DFT results

At the HSE06+SOC level, electron carriers in Ag2MgTiSe4 (I-4, No. 82) shows a Seebeck coefficient at 600 K and a carrier concentration of 1e+18 cm⁻³ of -699 μV/K, a Seebeck coefficient at 600 K and a carrier concentration of 1e+19 cm⁻³ of -500 μV/K, a Seebeck coefficient at 600 K and a carrier concentration of 1e+20 cm⁻³ of -304 μV/K and a Seebeck coefficient at 600 K and a carrier concentration of 1e+21 cm⁻³ of -121 μV/K.

At the r2SCAN+SOC level, p-type transport in GaO (P41212, No. 92) (remark: The holes are so heavy that they may hop rather than move in bands, which the calculation assumes) shows a Seebeck coefficient at 600 K and a carrier concentration of 1e+18 cm⁻³ of 854 μV/K, a Seebeck coefficient at 600 K and a carrier concentration of 1e+19 cm⁻³ of 656 μV/K, a Seebeck coefficient at 600 K and a carrier concentration of 1e+20 cm⁻³ of 457 μV/K and a Seebeck coefficient at 600 K and a carrier concentration of 1e+21 cm⁻³ of 255 μV/K.

According to HSE06+SOC, p-type transport in cubic antiperovskite Na3OCl (remark: The holes are so heavy that they may hop rather than move in bands, which the calculation assumes) has a Seebeck coefficient at 600 K and a carrier concentration of 1e+18 cm⁻³ of 900 μV/K, a Seebeck coefficient at 600 K and a carrier concentration of 1e+19 cm⁻³ of 701 μV/K, a Seebeck coefficient at 600 K and a carrier concentration of 1e+20 cm⁻³ of 503 μV/K and a Seebeck coefficient at 600 K and a carrier concentration of 1e+21 cm⁻³ of 308 μV/K.

At the r2SCAN+SOC level, p-type transport in AgGa3As2Se2 (P-4m2, No. 115) (remark: The undoped crystal's own electrons and holes change the coefficient by 10 μV/K or more up to 10¹⁸ per cm³ at 600 K and up to 10¹⁹ at 900 K, and the second set's often at heavier doping and lower temperature too. Those values, of which some even have their sign reversed, hang on the gap, and on giving electrons and holes the same relaxation time. r2SCAN usually makes a gap too narrow. HSE06 gives these bands a gap of 0.87 eV) shows a Seebeck coefficient at 600 K and a carrier concentration of 1e+18 cm⁻³ of 248 μV/K, a Seebeck coefficient at 600 K and a carrier concentration of 1e+19 cm⁻³ of 433 μV/K, a Seebeck coefficient at 600 K and a carrier concentration of 1e+20 cm⁻³ of 255 μV/K and a Seebeck coefficient at 600 K and a carrier concentration of 1e+21 cm⁻³ of 110 μV/K.